Ti3Se4(0 1 0) surface (C2/m, monoclinic), 8.7 Å slab; r2SCAN meta-GGA; electronic density of states near the Fermi level (within about 0.2 eV) 0.776 states/eV per atom
VPtGe (P21/m, monoclinic), +3% (100) biaxial strain; HSE06 hybrid DFT; electronic density of states near the Fermi level (within about 0.2 eV) 0.369 states/eV per atom; total energy per atom referenced to zero strain 21.49 meV/atom; avg. in-plane stress (+ = tension) 7.455 GPa
TaSe2 (R-3m), +2.4% uniaxial strain along [1-100]; rev-vdW-DF2; electronic density of states near the Fermi level (within about 0.2 eV) 0.574 states/eV per atom; mean carrier speed at the Fermi energy 4.763 10⁵ m/s; total energy per atom referenced to zero strain 4.591 meV/atom; uniaxial stress (tension positive) 2.712 GPa
MoAl4 (I4/m, tetragonal); r2SCAN meta-GGA; electronic density of states near the Fermi level (within about 0.2 eV) 0.479 states/eV per atom